Computed values

compound & symmetry & system & method & remark & result \\
\hline
MgZn2S3 & I-4m2 & (100) surface, 7.7 Å film & GGA-PBEsol & - & E$_{surf}$ 0.54 J/m^2 \\
bismuthinite (Bi$_2$S$_3$) & Pnma, No. 62 & native S interstitial, at the chemical potential limit most favorable to the defect & r²SCAN+rVV10 with HSE06 band edges & - & charge-state -2 formation energy (E$_F$ at the VB maximum) 4.41 eV \\
Zr$_3$Au$_2$Al$_7$ & R$\bar{3}$m, No. 166 & - & r²SCAN & - & 4d orbital population per Zr atom (occupied states) 3.2; centre of gravity of the occupied Zr 4d states with respect to the Fermi energy -2.20 eV; 5d orbital population per Au atom (occupied states) 9.6; centre of gravity of the occupied Au 5d states with respect to the Fermi energy -6.54 eV; 3p orbital population per Al atom (occupied states) 2.4; centre of gravity of the occupied Al 3p states with respect to the Fermi energy -4.32 eV \\
NH$_4$ZnBr$_3$ & P1, No. 1 & - & r²SCAN+rVV10 & - & average N Bader charge -1.15 e; average H Bader charge 0.48 e; average Zn Bader charge 1.02 e; average Br Bader charge -0.60 e \\
t-Se & - & conduction electrons & r²SCAN + spin-orbit coupling & The undoped crystal's own electrons and holes change the coefficient by 10 μV/K or more up to 10¹⁸ per cm³ at 900 K, and the second set's often at heavier doping and lower temperature too. Those values hang on the gap, and on giving electrons and holes the same relaxation time. r2SCAN usually makes a gap too narrow. HSE06 gives these bands a gap of 1.54 eV & Seebeck coefficient at 900 K and a carrier concentration of 1e+18 cm⁻³ -530 μV K⁻¹; Seebeck coefficient at 900 K and a carrier concentration of 1e+19 cm⁻³ -385 μV K⁻¹; Seebeck coefficient at 900 K and a carrier concentration of 1e+20 cm⁻³ -219 μV K⁻¹; Seebeck coefficient at 900 K and a carrier concentration of 1e+21 cm⁻³ -136 μV K⁻¹ \\
GaAl2As3 & Cc & holes & HSE06 + spin-orbit coupling & - & Seebeck coefficient at room temperature and a carrier concentration of 1e+18 cm⁻³ 490 μV K⁻¹; Seebeck coefficient at room temperature and a carrier concentration of 1e+19 cm⁻³ 299 μV K⁻¹; Seebeck coefficient at room temperature and a carrier concentration of 1e+20 cm⁻³ 127 μV K⁻¹; Seebeck coefficient at room temperature and a carrier concentration of 1e+21 cm⁻³ 44 μV K⁻¹ \\
Sr$_3$CaRh & C222$_1$, No. 20 & - & r²SCAN+rVV10 & - & Ca–Rh nearest-neighbor distance 2.83 angstrom; Sr–Rh nearest-neighbor distance 2.87 angstrom \\
BaCuAs & P$\bar{6}$m2, No. 187 & cell parameters taken from BaCuP & PET-OMAD-S (machine-learned potential) & - & lowest optical-branch frequency at the BZ center (negative for an imaginary mode) 110.2 1/cm \\
CeMoO4Br & Pc & - & r²SCAN+U & - & valence-band separation E$_{v1}$ − E$_{v2}$ within the VBM spin channel 0.00 eV; separation of the valence-band edges of the two spin channels 0.82 eV \\
Cd(NH$_3$)$_2$Cl$_2$ & C2/m, No. 12 & - & r²SCAN+rVV10 & - & 4d orbital population per Cd atom (occupied states) 10; DOS-weighted average of E − E$_{VBM}$ over occupied Cd 4d states -6.33 eV; 2p orbital population per N atom (occupied states) 4.4; DOS-weighted average of E − E$_{VBM}$ over occupied N 2p states -4.94 eV; 1s orbital population per H atom (occupied states) 0.4; DOS-weighted average of E − E$_{VBM}$ over occupied H 1s states -6.16 eV \\
BeCu2SnSeS3 & P1 & - & GGA-PBEsol & without LO-TO splitting & highest-frequency Γ mode without LO–TO splitting 518 1/cm \\
glassy Al–Mg–O (28.3 at.% Al, 14.6 at.% Mg and 57.1 at.% O) & - & - & r²SCAN+rVV10 & a learned potential made the glass & density 2.989 g/cc; Young's modulus E 133.392 GPa; average coordination number of the cations 4.518; mean bond length 1.875 angstrom; ΔE$_{form}$ -3.130 eV atom⁻¹ \\
C$_{12}$H$_{18}$Br$_6$ & P$\bar{1}$, No. 2 & - & r²SCAN+rVV10 & - & average C Bader charge 0.01 e; average H Bader charge 0.05 e; average Br Bader charge -0.17 e \\
TlCeCoF$_6$ & P$\bar{3}$1c, No. 163 & - & HSE & - & calculated band gap 4.11 eV \\
Sm$_3$InN & Pm$\bar{3}$m, No. 221 & - & r²SCAN & - & V$_{zz}$(In) 0.00 ×10²¹ V/m²; V$_{zz}$(N) 0.00 ×10²¹ V/m² \\
tetragonal Co2RuInN & P4/mmm, no. 123 & - & r²SCAN & - & V$_{zz}$(N) -1.01 ×10²¹ V/m²; EFG asymmetry parameter η at the N site 0.00; magnitude of the N quadrupole coupling constant 0.498 MHz; position of the highest-frequency peak in the nitrogen NQR spectrum 0.373 MHz \\